Simulation summary

We ran r2SCAN+rVV10 shifted to the HSE06 gap on K4NpPu3S8 (R-3m) and found that its long-wavelength refractive index is 2.37, its high-frequency dielectric constant is 5.63, its real part of the complex refractive index at 589 nm is 2.23, its Δn(λ → ∞) is 0.368, its Δn(589 nm) is 0.069 and its direct optical absorption onset E_onset at 1 μm⁻¹ is 1.69 eV.

We ran r2SCAN+rVV10 shifted to the HSE06 gap on AgIrCl6 (C2) and found that its long-wavelength refractive index is 3.80, its high-frequency dielectric constant is 14.4, its real part of the complex refractive index at 589 nm is 1.92, its Δn(λ → ∞) is 1.091, its Δn(589 nm) is 0.542 and its direct optical absorption onset E_onset at 1 μm⁻¹ is 0.93 eV.

We ran r2SCAN+rVV10 shifted to the HSE06 gap on KCdNpCl6 (P-31c) and found that its long-wavelength refractive index is 1.70, its high-frequency dielectric constant is 2.88, its real part of the complex refractive index at 589 nm is 1.73, its Δn(λ → ∞) is 0.050, its Δn(589 nm) is 0.061 and its Abbe's number is 33.

We ran r2SCAN shifted to the HSE06 gap on K5BrO6 (C2/m) and found that its long-wavelength refractive index is 1.72, its high-frequency dielectric constant is 2.94, its real part of the complex refractive index at 589 nm is 1.76, its Δn(λ → ∞) is 0.020, its Δn(589 nm) is 0.025 and its direct optical absorption onset E_onset at 1 μm⁻¹ is 3.24 eV.

We ran r2SCAN+rVV10 shifted to the HSE06 gap on C10H6O4 (P21/c) and found that its long-wavelength refractive index is 1.99, its high-frequency dielectric constant is 3.95, its real part of the complex refractive index at 589 nm is 2.30, its Δn(λ → ∞) is 0.789, its Δn(589 nm) is 1.395 and its direct optical absorption onset E_onset at 1 μm⁻¹ is 2.54 eV.

When Rb2Cu2NiCl6 (P-1) is calculated with r2SCAN+U+rVV10 shifted to the HSE06 gap, the long-wavelength refractive index is 1.78, the high-frequency dielectric constant is 3.18, the real part of the complex refractive index at 589 nm is 1.82, the Δn(λ → ∞) is 0.078, the Δn(589 nm) is 0.097 and the Abbe's number is 23.

We ran r2SCAN+rVV10 shifted to the HSE06 gap on Na2BaBiH (P4/mmm) and found that its long-wavelength refractive index is 3.03, its high-frequency dielectric constant is 9.19, its real part of the complex refractive index at 589 nm is 3.63, its Δn(λ → ∞) is 0.189, its Δn(589 nm) is 0.149 and its direct optical absorption onset E_onset at 1 μm⁻¹ is 1.17 eV.

We ran r2SCAN shifted to the HSE06 gap on Ca2TiO4 (Fddd) and found that its long-wavelength refractive index is 1.85, its high-frequency dielectric constant is 3.42, its real part of the complex refractive index at 589 nm is 1.88, its Δn(λ → ∞) is 0.075, its Δn(589 nm) is 0.082 and its Abbe's number is 38.

We ran r2SCAN shifted to the HSE06 gap on K3CaMg2F9 (P-3m1) and found that its long-wavelength refractive index is 1.41, its high-frequency dielectric constant is 1.99, its real part of the complex refractive index at 589 nm is 1.42, its Δn(λ → ∞) is 0.002, its Δn(589 nm) is 0.002 and its Abbe's number is 120.

We ran r2SCAN+rVV10 shifted to the HSE06 gap on (PCl4)(ICl2) (P-421m) and found that its long-wavelength refractive index is 1.90, its high-frequency dielectric constant is 3.61, its real part of the complex refractive index at 589 nm is 1.97, its Δn(λ → ∞) is 0.107, its Δn(589 nm) is 0.120 and its Abbe's number is 16.

When BiIn3Se6 (P21/m) is calculated with r2SCAN+rVV10 shifted to the HSE06 gap, the long-wavelength refractive index is 3.22, the high-frequency dielectric constant is 10.4, the real part of the complex refractive index at 589 nm is 4.07, the Δn(λ → ∞) is 0.177, the Δn(589 nm) is 0.239 and the direct optical absorption onset E_onset at 1 μm⁻¹ is 1.95 eV.

We ran r2SCAN shifted to the HSE06 gap on Li2U3V2O15 (I41/amd) and found that its long-wavelength refractive index is 1.94, its high-frequency dielectric constant is 3.78, its real part of the complex refractive index at 589 nm is 2.00, its Δn(λ → ∞) is 0.086, its Δn(589 nm) is 0.098 and its Abbe's number is 24.

When FrAgGeF6 (P312) is calculated with r2SCAN shifted to the HSE06 gap, the long-wavelength refractive index is 1.43, the high-frequency dielectric constant is 2.06, the real part of the complex refractive index at 589 nm is 1.44, the Δn(λ → ∞) is 0.004, the Δn(589 nm) is 0.005 and the Abbe's number is 80.

We ran r2SCAN shifted to the HSE06 gap on LiVIrGa (F-43m) and found that its long-wavelength refractive index is 5.24, its high-frequency dielectric constant is 27.4, its real part of the complex refractive index at 589 nm is 4.14, its direct optical absorption onset E_onset at 1 μm⁻¹ is 1.19 eV, its calculated optical absorption onset relative to Eg is 0.17 eV and its direct optical absorption onset E_onset at 10 μm⁻¹ is 1.31 eV.

When Ga2Se2S (I41md) is calculated with r2SCAN+rVV10 shifted to the HSE06 gap, the long-wavelength refractive index is 2.34, the high-frequency dielectric constant is 5.46, the real part of the complex refractive index at 589 nm is 2.47, the Δn(λ → ∞) is 0.002, the Δn(589 nm) is 0.020 and the Abbe's number is 13.

When Zn2Mn3O8 (Pmn21) is calculated with r2SCAN+U shifted to the HSE06 gap, the long-wavelength refractive index is 2.37, the high-frequency dielectric constant is 5.61, the real part of the complex refractive index at 589 nm is 2.49, the Δn(λ → ∞) is 0.190, the Δn(589 nm) is 0.222 and the Abbe's number is 14.